DFT results

When cubic FeO6OsSr2 [Fm-3m] is calculated with r2SCAN+U, the magnetic moment is 0.00 μB per formula unit.
When monoclinic Na2PbS2 [C2/c] is calculated with r2SCAN, the magnetic moment is 0.00 μB per formula unit.